Computed values

compound & space group & theory & 400–700 nm absorption cross section per volume of a sphere in water in the small-particle limit [μm²/μm³] & 700–1350 nm absorption cross section per volume of a sphere in water in the small-particle limit [μm²/μm³] \\
\hline
Eu3GaP3 & Cmce & r²SCAN+rVV10 & 8.7 & 6.5 \\